formula; space group; case; theory; remark; result
LaCuGe3; Cmmm, No. 65; -; r2SCAN; -; "unscreened plasma energy of free electrons 3.97 eV; least unscreened plasma energy over polarisations 2.37 eV; lowest plasmon 14.70 eV; plasmonic quality −ε1/ε2 at 633 nm 0.17; sunlight absorbed by an opaque piece 38 %; daylight through a 10 nm film 26 %"
cobalt metal; Fm-3m, No. 225; tungsten at a substitutional site, 1/27 substitution; MS0; doubtful: it includes the strain energy of another functional's geometry; substitution energy 0.44 eV
ZrTi2Ni2Pd2As4; Pm; -; r2SCAN; -; states at the Fermi level 0.15 per eV per atom
LaY2In3; P4/mmm; -; r2SCAN; -; lowest optical phonon at the zone centre (negative if imaginary) 66.55 cm⁻¹
BeGaAlSe4; I-4, No. 82; -1.6% (001) biaxial strain; r²SCAN+D3(BJ); -; "energy relative to the unstrained cell 3.146 meV/atom; mean in-plane stress, positive in tension -1.466 GPa"
Co2ZrSi2; I4/mmm, No. 139; -1.5% (100) biaxial strain; r2SCAN; -; "density of states within about 0.2 eV of the Fermi level 0.458 states/eV per atom; mean in-plane stress, positive in tension -6.027 GPa"
tetragonal palladium difluoride; -; -; r2SCAN; -; "shear modulus 19 GPa; Young's modulus 54 GPa"
GdTa0.75Nb0.25O4; C2/c; random alloy; r2SCAN; -; formation energy -3.48 eV per atom
ScMg5In2; Amm2, No. 38; -; r2SCAN; -; "elastic constant (C44) 8.4 GPa; elastic constant (C55) 24.9 GPa; elastic constant (C66) 12.5 GPa"
LaCuTeS; P21/c; -; r2SCAN; -; "energy above hull 0.0 meV/atom; cohesive energy 4.77 eV/atom; density 6.33 g/cm³; formation energy with spin-orbit coupling -1.499 eV/atom"
K3Na2LiPoO6; Cc, No. 9; -; r2SCAN; -; "energy above hull 0.0 meV/atom; cohesive energy 3.49 eV/atom; density 4.03 g/cm³; formation energy with spin-orbit coupling -1.479 eV/atom"
InSiTe3 (2L); -; -; r²SCAN+rVV10; this method failed a lab check: work of separation; work of separation 0.263 J/m²